| compound | symmetry | system | theory | remark | result |
|---|---|---|---|---|---|
| amorphous 45.5HfO<sub>2</sub>·40.9ZrO<sub>2</sub>·13.6Al<sub>2</sub>O<sub>3</sub> | - | - | r²SCAN+rVV10 | a learned potential made the glass | mass density ρ<sub>m</sub> 6.841 g cm⁻³; Young's modulus (Y) 149.773 GPa; cation coordination number (mean) 6.024; bond length (mean) 2.064 Å; formation energy relative to the pure elements -3.588 eV atom⁻¹ |
| cubic ordered GaSb<sub>0.25</sub>As<sub>0.75</sub> | P-43m, No. 215 | at a temperature of 600 K | r²SCAN+rVV10 | - | median phonon MFP for thermal transport 120 nm; median phonon group velocity (heat-carrying modes) 2.5 km s⁻¹; median heat-carrier lifetime 46 ps |